{"compound": "RbDyO2", "space_group": "R-3m", "method": "r2SCAN", "density [g/cm³]": 6.81, "energy above competing phases [meV/atom]": -110}
{"compound": "HfSi3C4", "space_group": "P-4m2", "system": "using the TiSi3C4 cell parameters", "method": "r2SCAN", "lowest optical phonon at the zone centre (negative if imaginary) [cm⁻¹]": 121.2}